First-principles data

We ran r2SCAN meta-GGA on H6 Li1 Mn1 Sr2 in Fm-3m and found that its distance to the next valence band is 0.00 eV. When Ca1 Se4 Y2 in Cmcm is calculated with r2SCAN+rVV10, the distance to the next valence band is 0.15 eV.